Tl2YScS4 [P2/m] by r2SCAN+rVV10 → electron effective mass at 2° from the normal to the ab plane 0.61 mₑ, electron effective mass along b 0.78 mₑ, effective mass of electrons at an angle of 2° to the crystallographic a axis 0.96 mₑ
Sr2ZnPN [P21/m] by DFT-r2SCAN → effective electron mass at 18° to the [101] direction 0.63 mₑ, electron effective mass along b 0.69 mₑ, effective electron mass at 5° to the [10−1] direction 1.9 mₑ
NaMo2(PO4)3 [C2] by r2SCAN+U → electron effective mass along b 2.3 mₑ, electron mass in a direction 3° away from the perpendicular to the b–c plane 24 mₑ, electron effective mass at 3° from the c axis 47 mₑ
RbIF8 [P4/nmm] by DFT-r2SCAN → m_n* parallel to the (001) plane 1.2 mₑ, electron effective mass along c 1.4 mₑ
Rb3Mn2PaO8 [C2] by r2SCAN+U → effective electron mass at 2° to the [10−1] direction 8.7 mₑ, electron effective mass along b 13 mₑ, effective electron mass at 17° to the [101] direction 16 mₑ
monoclinic Ba3ScNp2O9 [Cm] by DFT-r2SCAN → electron effective mass along b 11 mₑ, electron effective mass at 4° from the normal to the ab plane 18 mₑ, effective mass of electrons at an angle of 4° to the crystallographic a axis 40 mₑ
triclinic Li2Mo4O13 [P-1] by DFT-r2SCAN → electron effective mass along b 2.3 mₑ, effective mass of electrons at an angle of 4° to the crystallographic a axis 9.5 mₑ
triclinic C16H22ORu [P-1] by r2SCAN+rVV10 → effective mass of electrons at an angle of 12° to the crystallographic b axis 1.1 mₑ, effective mass of electrons at an angle of 8° to the crystallographic a axis 7.7 mₑ, electron effective mass at 3° from the normal to the ab plane 12 mₑ
schafarzikite-type ZnSb2O4 by DFT-r2SCAN → m_n* parallel to the (001) plane 4.0 mₑ, electron effective mass along c 0.64 mₑ
hexagonal Sc3Al3C2O5 [P63/mmc] by DFT-r2SCAN → m_n* parallel to the (001) plane 0.39 mₑ, electron effective mass along c 5.8 mₑ
monoclinic WO2Br2 [Cc] by r2SCAN+rVV10 → electron effective mass along c 0.32 mₑ, electron effective mass along b 0.58 mₑ
monoclinic ordered AgTe0.5S0.5 [Cm] by r2SCAN+rVV10 → electron mass in a direction 8° away from the perpendicular to the b–c plane 0.065 mₑ, electron effective mass at 8° from the c axis 0.48 mₑ, electron effective mass along b 0.66 mₑ
rhombohedral Si19Te8 [R3c] by DFT-r2SCAN → m_n* parallel to the (001) plane 0.26 mₑ, electron effective mass along c 0.32 mₑ
CaB2O4(I) by DFT-r2SCAN → electron effective mass along c 0.39 mₑ, electron effective mass along b 0.60 mₑ, m_e* along a 0.70 mₑ
trigonal Mn2GeI6 [P-31m] by r2SCAN+U+rVV10 → m_n* parallel to the (001) plane 1.0 mₑ, electron effective mass along c 2.4 mₑ
Na3NpPu2Se6 [C2/m] by r2SCAN+rVV10 → m_e* along a 9.1 mₑ, electron effective mass along b 9.7 mₑ